First-principles data

Formula, Symmetry, Theory, Result
Mn5Rh6Ga, Immm, r2SCAN, energy above hull 0.0 meV/atom; cohesive energy 4.81 eV/atom; states at Fermi level 0.47 per eV per atom; unenhanced Sommerfeld coefficient 13.3 mJ/(mol K²); density 9.58 g/cm³
BaAl2Ge2, I4/mmm, r2SCAN, energy above hull 11 meV/atom; cohesive energy 3.88 eV/atom; states at Fermi level 0.19 per eV per atom; unenhanced Sommerfeld coefficient 2.20 mJ/(mol K²); density 4.70 g/cm³
Sc5Rh4In, P4/mmm, r2SCAN, energy above hull 16 meV/atom; cohesive energy 5.39 eV/atom; states at Fermi level 0.41 per eV per atom; unenhanced Sommerfeld coefficient 9.7 mJ/(mol K²); density 7.04 g/cm³
PuRu3C, Pm-3m, r2SCAN, energy above hull 0.0 meV/atom; cohesive energy 6.10 eV/atom; states at Fermi level 0.43 per eV per atom; unenhanced Sommerfeld coefficient 5.10 mJ/(mol K²); density 13.02 g/cm³; formation energy with spin-orbit coupling -0.202 eV/atom
Mg3RhBi, Pm, r2SCAN, energy above hull 136 meV/atom; cohesive energy 2.82 eV/atom; states at Fermi level 0.32 per eV per atom; unenhanced Sommerfeld coefficient 3.80 mJ/(mol K²); density 6.01 g/cm³; formation energy with spin-orbit coupling -0.232 eV/atom
MgNbRu2, P4/mmm, r2SCAN, energy above hull 0.0 meV/atom; cohesive energy 5.50 eV/atom; states at Fermi level 0.44 per eV per atom; unenhanced Sommerfeld coefficient 4.16 mJ/(mol K²); density 8.63 g/cm³
CaIr2B2, Fddd, r2SCAN, energy above hull 0.0 meV/atom; cohesive energy 6.52 eV/atom; states at Fermi level 0.14 per eV per atom; unenhanced Sommerfeld coefficient 1.70 mJ/(mol K²); density 10.12 g/cm³; formation energy with spin-orbit coupling -0.762 eV/atom
Sr2AgAu6Ge, C2/m, r2SCAN, energy above hull 104 meV/atom; cohesive energy 3.52 eV/atom; states at Fermi level 0.32 per eV per atom; unenhanced Sommerfeld coefficient 7.5 mJ/(mol K²); density 10.79 g/cm³; formation energy with spin-orbit coupling -0.430 eV/atom
InNb6Te3Se5, P-6, r2SCAN, energy above hull 21 meV/atom; cohesive energy 4.81 eV/atom; states at Fermi level 0.28 per eV per atom; unenhanced Sommerfeld coefficient 9.9 mJ/(mol K²); density 7.33 g/cm³; formation energy with spin-orbit coupling -0.777 eV/atom
Rb2Np3IrO12, R-3m, r2SCAN, energy above hull 63 meV/atom; cohesive energy 5.61 eV/atom; states at Fermi level 0.17 per eV per atom; unenhanced Sommerfeld coefficient 7.0 mJ/(mol K²); density 6.72 g/cm³; formation energy with spin-orbit coupling -2.576 eV/atom
Sc4GeSiC, Cmcm, r2SCAN, energy above hull 26 meV/atom; cohesive energy 5.44 eV/atom; states at Fermi level 0.08 per eV per atom; unenhanced Sommerfeld coefficient 1.33 mJ/(mol K²); density 3.68 g/cm³
MgAu2ZnGa, P3m1, r2SCAN, energy above hull 7 meV/atom; cohesive energy 2.94 eV/atom; states at Fermi level 0.22 per eV per atom; unenhanced Sommerfeld coefficient 2.60 mJ/(mol K²); density 10.1 g/cm³; formation energy with spin-orbit coupling -0.384 eV/atom
MnPtGe, P-6m2, r2SCAN, energy above hull 61 meV/atom; cohesive energy 4.71 eV/atom; states at Fermi level 0.35 per eV per atom; unenhanced Sommerfeld coefficient 2.46 mJ/(mol K²); density 11.55 g/cm³; formation energy with spin-orbit coupling -0.429 eV/atom
Sr2Ag5Ga3, P-4m2, r2SCAN, energy above hull 35 meV/atom; cohesive energy 2.94 eV/atom; states at Fermi level 0.27 per eV per atom; unenhanced Sommerfeld coefficient 6.4 mJ/(mol K²); density 6.93 g/cm³
Zr3PTe3, P21/m, r²SCAN+rVV10, energy above hull 9 meV/atom; cohesive energy 5.39 eV/atom; states at Fermi level 0.42 per eV per atom; unenhanced Sommerfeld coefficient 6.93 mJ/(mol K²); density 6.48 g/cm³; formation energy with spin-orbit coupling -1.240 eV/atom
Mg3RhZn8, R3m, r2SCAN, energy above hull 40 meV/atom; cohesive energy 2.08 eV/atom; states at Fermi level 0.21 per eV per atom; unenhanced Sommerfeld coefficient 5.8 mJ/(mol K²); density 6.43 g/cm³
Ti3Rh3Ge2Si, P-62m, r2SCAN, energy above hull 5 meV/atom; cohesive energy 5.65 eV/atom; states at Fermi level 1.00 per eV per atom; unenhanced Sommerfeld coefficient 21.33 mJ/(mol K²); density 7.83 g/cm³
ScTaPd14, P4/mmm, r2SCAN, energy above hull 35 meV/atom; cohesive energy 4.72 eV/atom; states at Fermi level 0.88 per eV per atom; unenhanced Sommerfeld coefficient 33.3 mJ/(mol K²); density 11.71 g/cm³; formation energy with spin-orbit coupling -0.378 eV/atom
SrYAgIn, F-43m, r2SCAN, energy above hull 86 meV/atom; cohesive energy 3.17 eV/atom; states at Fermi level 0.71 per eV per atom; unenhanced Sommerfeld coefficient 6.72 mJ/(mol K²); density 5.91 g/cm³
Y3In2Al, P4/mmm, r2SCAN, energy above hull 56 meV/atom; cohesive energy 4.00 eV/atom; states at Fermi level 0.43 per eV per atom; unenhanced Sommerfeld coefficient 6.00 mJ/(mol K²); density 5.70 g/cm³
Ca2Rh4CuAs3, P-4m2, r2SCAN, energy above hull 35 meV/atom; cohesive energy 4.61 eV/atom; states at Fermi level 0.58 per eV per atom; unenhanced Sommerfeld coefficient 13.6 mJ/(mol K²); density 7.45 g/cm³
ordered Hf2Ga0.5Al0.5, P4/mcc, r2SCAN, energy above hull 19 meV/atom; cohesive energy 5.70 eV/atom; states at Fermi level 0.87 per eV per atom; unenhanced Sommerfeld coefficient 6.12 mJ/(mol K²); density 11.28 g/cm³; formation energy with spin-orbit coupling -0.389 eV/atom
Ti5Ge2Bi, I4/mcm, r2SCAN, energy above hull 45 meV/atom; cohesive energy 4.72 eV/atom; states at Fermi level 0.96 per eV per atom; unenhanced Sommerfeld coefficient 18.16 mJ/(mol K²); density 7.11 g/cm³; formation energy with spin-orbit coupling -0.525 eV/atom
TaCu5Au4, P4/mmm, r2SCAN, energy above hull 61 meV/atom; cohesive energy 4.12 eV/atom; states at Fermi level 0.36 per eV per atom; unenhanced Sommerfeld coefficient 8.5 mJ/(mol K²); density 14.72 g/cm³; formation energy with spin-orbit coupling -0.021 eV/atom
Mg2Pt2Zn3, C2/m, r2SCAN, energy above hull 48 meV/atom; cohesive energy 3.30 eV/atom; states at Fermi level 0.22 per eV per atom; unenhanced Sommerfeld coefficient 3.64 mJ/(mol K²); density 10 g/cm³; formation energy with spin-orbit coupling -0.538 eV/atom
Cr2Mn4Zn3N3, C2/c, r2SCAN, energy above hull 69 meV/atom; cohesive energy 3.62 eV/atom; states at Fermi level 0.29 per eV per atom; unenhanced Sommerfeld coefficient 8.3 mJ/(mol K²); density 6.56 g/cm³
LaPtAl2Ge, I4mm, r2SCAN, energy above hull 0.0 meV/atom; cohesive energy 5.18 eV/atom; states at Fermi level 0.25 per eV per atom; unenhanced Sommerfeld coefficient 2.95 mJ/(mol K²); density 7.64 g/cm³; formation energy with spin-orbit coupling -1.041 eV/atom
AgSb2S4, C2/c, r2SCAN, energy above hull 81 meV/atom; cohesive energy 3.00 eV/atom; states at Fermi level 0.35 per eV per atom; unenhanced Sommerfeld coefficient 5.74 mJ/(mol K²); density 4.67 g/cm³; formation energy with spin-orbit coupling -0.169 eV/atom
Sc3IrGe2, Pnma, r2SCAN, energy above hull 67 meV/atom; cohesive energy 5.41 eV/atom; states at Fermi level 0.37 per eV per atom; unenhanced Sommerfeld coefficient 5.16 mJ/(mol K²); density 6.75 g/cm³; formation energy with spin-orbit coupling -0.916 eV/atom
Rh4Si3As, Pm, r2SCAN, energy above hull 22 meV/atom; cohesive energy 5.61 eV/atom; states at Fermi level 0.19 per eV per atom; unenhanced Sommerfeld coefficient 3.52 mJ/(mol K²); density 8.31 g/cm³
ScHfZn3, Cmcm, r2SCAN, energy above hull 17 meV/atom; cohesive energy 3.29 eV/atom; states at Fermi level 0.75 per eV per atom; unenhanced Sommerfeld coefficient 8.80 mJ/(mol K²); density 7.94 g/cm³; formation energy with spin-orbit coupling -0.327 eV/atom
WNiIr2, Pmmm, r2SCAN, energy above hull 101 meV/atom; cohesive energy 6.91 eV/atom; states at Fermi level 0.84 per eV per atom; unenhanced Sommerfeld coefficient 7.96 mJ/(mol K²); density 18.94 g/cm³; formation energy with spin-orbit coupling -0.195 eV/atom